First-principles data

Formula & Symmetry & Method & Net moment [μB/atom] \\
\hline
tetragonal La1 Mn1 Ru1 Si2 & I$\bar{4}$m2 & r²SCAN & 0.54 \\
orthorhombic Co3 Pd1 Zr8 & C222 & r²SCAN & 0.00 \\